Calculated properties

We ran r2SCAN+rVV10 on Cs3BiSe3 (P2_13) and found that its single-axis rms displacement u_rms (Cs, 0 K) is 0.052 Å, its single-axis rms displacement u_rms (Bi, 0 K) is 0.044 Å and its single-axis rms displacement u_rms (Se, 0 K) is 0.054 Å. We ran r2SCAN on Pd5CuSb (P4/mmm) and found that its Pd 4d partial density of states at the Fermi level per eV per Pd atom is 0.40, its Cu 3d partial density of states at the Fermi level per eV per Cu atom is 0.36, its Sb 5s partial density of states at the Fermi level per eV per Sb atom is 0.096 and its Sb 5p partial density of states at the Fermi level per eV per Sb atom is 0.50. When AlGeSe (R-3m) is calculated with r2SCAN+D4, the volume is 24 Å³/atom. When F incorporated on the O sublattice in Sr2ZnSi2O7 (P-42_1m) (site 4e at 0.36 0.86 0.74, in the growth that favours it most) is calculated with r2SCAN with HSE06 band edges, the formation energy (E_F = E_g/2) is 0.56 eV. When NaTl3Th2Te6 (C2/m) is calculated with r2SCAN+rVV10, the convex hull distance ΔE_hull is 3 meV/atom, the cohesive energy is 4.02 eV/atom, the volumetric mass density is 7.16 g/cm^3 and the SOC-corrected formation energy is -0.995 eV/atom. When BaCu2Zn (R3m) is calculated with r2SCAN, the Ba 5d partial density of states at the Fermi level per eV per Ba atom is 1.05, the Cu 3d partial density of states at the Fermi level per eV per Cu atom is 0.095 and the Zn 3d partial density of states at the Fermi level per eV per Zn atom is 0.010. We ran HSE06+SOC on electrons in matlockite-type SrClF (P4/nmm) and found that its largest ratio of power factor to scattering time at 600 K with a thermopower of at least 100 μV/K in magnitude is 10 ×10¹⁰ W/(m K² s) and its largest ratio of power factor to scattering time at 900 K with a thermopower of at least 100 μV/K in magnitude is 24 ×10¹⁰ W/(m K² s). When Zn2NiPaO6 (C2/c) is calculated with r2SCAN+U, the site-projected magnetic moment of Ni is 1.14 Bohr magnetons. We ran HSE06 on Ca4Ta2O9 (P-3c1) and found that its calculated band-gap energy is 6.3 eV. When holes in La2CuS4 (P2_1/c) is calculated with r2SCAN+SOC, the S (600 K, doping 1e+18 cm⁻³) is 659 μV K⁻¹, the S (600 K, doping 1e+19 cm⁻³) is 461 μV K⁻¹, the S (600 K, doping 1e+20 cm⁻³) is 264 μV K⁻¹ and the S (600 K, doping 1e+21 cm⁻³) is 84 μV K⁻¹. When Li incorporated on the Cu sublattice in L10 AuCu (1 in 16) is calculated with PBEsol, the substitutional energy is -1.0 eV. We ran r2SCAN on Sm7VO4Se8 (Pbam) and found that its total magnetization excluding 4f moments is 2 μB per formula unit and its magnetic polarization J with 4f moments omitted is 0.053 T. When Al incorporated on the Ge sublattice (site 2 of 2) in Co2Ge3O8 (C2/m) (1 in 6) is calculated with r2SCAN, the a is 9.680 Å, the b is 5.697 Å, the c is 4.903 Å, the doped-site bond distance d_avg, averaged over the 6 nearest neighbours is 1.919 Å and the relative change in volume per atom is -1.347 %. When a neutral As vacancy in UAs (Pm-3m) (32-atom cell) is calculated with LDA, the density of states within about 0.4 eV of the Fermi energy is 2.685 states/eV per atom, the spin polarization near E_F is 69.99 %, the total spin magnetic moment of the cell is 41.25 Bohr magnetons and the maximum site-projected spin moment is 2.136 Bohr magnetons. We ran r2SCAN+SOC on conduction electrons in Ga2Te5 (Cmc2_1) (remark: The undoped crystal's own electrons and holes change the coefficient by 10 μV/K or more up to 10¹⁹ per cm³ at 900 K, and the second set's often at heavier doping and lower temperature too. Those values hang on the gap, and on giving electrons and holes the same relaxation time. r2SCAN usually makes a gap too narrow) and found that its S (600 K, doping 1e+18 cm⁻³) is -615 μV K⁻¹, its S (600 K, doping 1e+19 cm⁻³) is -418 μV K⁻¹, its S (600 K, doping 1e+20 cm⁻³) is -222 μV K⁻¹ and its S (600 K, doping 1e+21 cm⁻³) is -43 μV K⁻¹. When NaGeTeO5 (C2/c) is calculated with r2SCAN, the Ge 4s partial density of states at the Fermi level per eV per Ge atom is 0.005, the Ge 4p partial density of states at the Fermi level per eV per Ge atom is 0.020, the Te 5s partial density of states at the Fermi level per eV per Te atom is 0.17, the Te 5p partial density of states at the Fermi level per eV per Te atom is 0.025 and the O 2p partial density of states at the Fermi level per eV per O atom is 0.059.